First-principles data

AgB (#194); SevenNet-0 (machine-learned potential); conventional cell volume: 51.09 Å³; number of atoms in the cell: 4
Pb3Hf2S7 (#36); r2SCAN+rVV10; conventional cell volume (48 atoms): 1172 Å³; volume per atom: 24.42 Å³
NiTiTe2 (P3m1); r²SCAN; conventional cell volume (Z = 1): 98.80 Å³
CaLaRu4Ge4 (#123); HSE; conventional cell volume (Z = 1): 183.4 Å³; volume per atom: 18.34 Å³
Ta2CSe2 (#12); HSE06+D3(BJ); conventional cell volume (Z = 2): 162.3 Å³; volume per atom: 16.23 Å³
NbW (#65); GGA-PBE; conventional cell volume (4 atoms): 67.78 Å³
CGe2Si5 (#121); PET-OMAD-S (machine-learned potential); conventional cell volume (16 atoms): 280.3 Å³; volume per atom: 17.52 Å³
HgInGaTe4 (#39); GGA-PBEsol; conventional cell volume: 910.7 Å³; number of formula units Z: 4
calcite CaCO3 (#167); PBEsol+D3; conventional cell volume (hexagonal axes, Z = 6): 359.9 Å³
Sc9Ga3O2 (P-3m1); r²SCAN; conventional cell volume: 248.9 Å³; number of formula units Z: 1
MoRhIr2 (#156); SevenNet-0 (machine-learned potential); conventional cell volume (Z = 1): 59.15 Å³; volume per atom: 14.79 Å³
MoPd3 (#166); HSE; conventional cell volume (hexagonal axes): 178.7 Å³; number of atoms in the cell: 12; volume per atom: 14.89 Å³
WOBr3 (#71); GGA-PBEsol; conventional cell volume (20 atoms): 530.8 Å³
Na3ZnF6 (#14); r2SCAN+rVV10; conventional cell volume (20 atoms): 239.6 Å³
Pb2NbSnO6 (#123); GGA-PBEsol; conventional cell volume (10 atoms): 135.4 Å³
Gd2Zr2O7 (Pmm2); r²SCAN; conventional cell volume (Z = 4): 587.8 Å³; volume per atom: 13.36 Å³